DFT-r2SCAN predicts that MnFeGe (Pnma, no. 62) has a net magnetic moment of 5.4 μB/formula unit.
DFT-HSE06 predicts that Li5Co2S4Br (Imm2, no. 44) has a net magnetic moment of 0.00 μB/formula unit.
DFT-PBEsol predicts that LiTbNiSn (F-43m, no. 216) (remark: another spin order may be lower) has a net magnetic moment of 6.0 μB/formula unit.
r²SCANh gives Ga24TiSi7C8N24 (Cm, no. 8) a net magnetic moment of 0.00 μB/formula unit.
vdW-DF gives Co6Pd (I4/mmm, no. 139) (remark: another spin order may be lower) a net magnetic moment of 10.25 μB/formula unit.
DFT-HSE06 predicts that Ba2CrTeO6 (Fm-3m, no. 225) (remark: another spin order may be lower) has a net magnetic moment of 3.96 μB/formula unit.
DFT (LDA) gives Rh2CoSi (I4/mmm, no. 139) (remark: another spin order may be lower) a net magnetic moment of 1.84 μB/formula unit.
r²SCAN+rVV10 predicts that KScTe2 (R-3m) has a net magnetic moment of 0.00 μB/formula unit.